hexagonal Zn2CuCa2As3 (P6_3/mmc, hexagonal)
functional: r²SCAN shifted to the HSE06 gap
refractive index at 589 nm (across c): 3.96
refractive index at 589 nm (along c): 3.69

orthorhombic In4Se3 (Pnnm, orthorhombic)
functional: r²SCAN+rVV10 shifted to the HSE06 gap
refractive index at 589 nm (along a): 4.46
refractive index at 589 nm (along b): 4.17
refractive index at 589 nm (along c): 3.90

monoclinic C11H9ClCuN9 (P2_1/m, monoclinic)
functional: r²SCAN+rVV10 shifted to the HSE06 gap
refractive index at 589 nm (at 32° from a): 1.52
refractive index at 589 nm (at 29° from c): 2.27
refractive index at 589 nm (along b): 2.32

MgHg2Cd2Se5 (I-4m2)
functional: r²SCAN+rVV10 shifted to the HSE06 gap
refractive index at 589 nm (across c): 2.68
refractive index at 589 nm (along c): 2.83

rhombohedral CaK2GeCl6 (R3, rhombohedral)
functional: r²SCAN+rVV10 shifted to the HSE06 gap
refractive index at 589 nm (across c): 1.84
refractive index at 589 nm (along c): 1.82

orthorhombic TaZr2TlO8 (Cmmm, orthorhombic)
functional: r²SCAN shifted to the HSE06 gap
refractive index at 589 nm (along a): 2.19
refractive index at 589 nm (along b): 2.17
refractive index at 589 nm (along c): 2.30

rhombohedral TiBi2CaO6 (R3, rhombohedral)
functional: r²SCAN shifted to the HSE06 gap
refractive index at 589 nm (across c): 2.47
refractive index at 589 nm (along c): 2.34

RbAgCdTe2 (I-4m2)
functional: r²SCAN+rVV10 shifted to the HSE06 gap
refractive index at 589 nm (across c): 2.88
refractive index at 589 nm (along c): 3.06